Calculated properties

According to DFT-r2SCAN, Sn₂AsS [R3̄m] has a DOS at the Fermi level (SOC included) of 0.50 per eV per atom. At the DFT-r2SCAN level, Ca₃TaNb₂N₆ [C2/m] shows a DOS at the Fermi level (SOC included) of 0.38 per eV per atom and a cohesive energy Ec including the spin-orbit interaction of 6.00 eV per atom. At the DFT-r2SCAN level, Ba₂Pt₈As [Amm2] shows a DOS at the Fermi level (SOC included) of 0.48 per eV per atom. At the DFT-r2SCAN level, Sr4Pd3Au [Pmm2] shows a DOS at the Fermi level (SOC included) of 0.37 per eV per atom.